rhombohedral LaMo₆Te₈ (R3̄, rhombohedral) was studied in r2SCAN+rVV10, where its ħω_p equals 1.19 eV, its root-mean-square Fermi velocity equals 1.31 ×10⁵ m/s, its resistivity–mean free path product (ρλ) equals 51.5 ×10⁻¹⁶ Ω m², its lowest plasma frequency ω_p equals 1.16 eV, its ω_p,max equals 1.26 eV and its figure of merit ρλ along the optimal transport axis equals 46.8 ×10⁻¹⁶ Ω m².
La2Pt4AlSn3 (P-4m2) was studied in DFT (r2SCAN), where its volume-specific absorption cross-section σ_abs/V of a small sphere in H₂O (400–700 nm) equals 23 μm²/μm³ and its volume-specific absorption cross-section σ_abs/V of a small sphere in H₂O (700–1350 nm) equals 7.7 μm²/μm³.
Within hybrid DFT (HSE06), trigonal BiGaSO₆ (P312, trigonal) (remark: doubtful: two programs disagree under PBEsol) is found to have a heat of formation of -1.24 eV per atom.
Within r2SCAN+rVV10, tetragonal La₅GeSe₄ (I4/m, tetragonal) is found to have an unscreened Drude plasma frequency ħω_p of 4.18 eV, a minimum unscreened ħω_p over polarizations of 4.03 eV, a lowest volume plasmon energy E_p of 1.38 eV, a spectral width of the transmission window above the plasmon of 0.00 eV, a fraction of incident sunlight absorbed by an opaque specimen of 58 % and a daylight transmission at 10 nm thickness of 58 %.
monoclinic ordered Ga₀.₅Al₀.₅As₀.₇₅Sb₀.₂₅ (C2, monoclinic) (ε_biax = -3% in the (001) plane) was studied in hybrid DFT (HSE06), where its softest optical mode frequency at q = 0 (negative if unstable) equals 75.94 cm-1.
Al on Mo's site in Al2MoO6 (P42/mnm) was studied in r2SCAN with HSE06 band edges (remark: further charges may be stable), where its (2-/3-) CTL above the VBM equals 1.56 eV and its (2-/3-) CTL below the CBM equals 0.65 eV.
Within DFT-PBEsol, trigonal NaSnIrH₆ (P3m1, trigonal) (in the NaPbIrH₆ lattice) is found to have a calculated smallest direct gap of 1.763 eV.
Within r2SCAN + SOC, rhombohedral CaZrN₂ (R3̄m, rhombohedral) (remark: The undoped crystal's own electrons and holes change the coefficient by 10 μV/K or more up to 10¹⁸ per cm³ at 900 K, and the second set's often at heavier doping and lower temperature too. Those values hang on the gap, and on giving electrons and holes the same relaxation time. r2SCAN usually makes a gap too narrow. HSE06 gives these bands a gap of 1.38 eV) is found to have a thermoelectric power of the undoped crystal at 600 K of -256 uV/K and a thermoelectric power of the undoped crystal at 900 K of -206 uV/K.
Hg substituting for Sb in paraelectric SbSI (Pnma) (1 in 8) was studied in optB88-vdW (remark: doubtful: it includes the strain energy of another functional's geometry), where its energy of substitution equals 1.93 eV.
tetragonal La₂Pd₅Zn₂ (P4/mmm, tetragonal) was studied in DFT (r2SCAN), where its La 5d projected DOS at the Fermi level (states/eV per La atom) equals 0.75, its La 4f projected DOS at the Fermi level (states/eV per La atom) equals 0.084, its Pd 4d projected DOS at the Fermi level (states/eV per Pd atom) equals 0.15 and its Zn 3d projected DOS at the Fermi level (states/eV per Zn atom) equals 0.011.
orthorhombic Ba₄TiIr₂O₁₀ (Cmc2₁, orthorhombic) was studied in r2SCAN shifted to the HSE06 gap, where its calculated absorption onset relative to the band gap equals 0.11 eV, its direct absorption edge (α = 10 μm⁻¹) equals 3.05 eV, its 589 nm absorption coefficient due to k-conserving transitions equals 4.0 per μm and its maximum theoretical PV efficiency for a 0.5-micrometer-thick absorber (direct absorption only) equals 22.5 %.
Rb2PbNiF6 (Fm-3m) was studied in hybrid DFT (HSE06), where its calculated band gap equals 5.47 eV.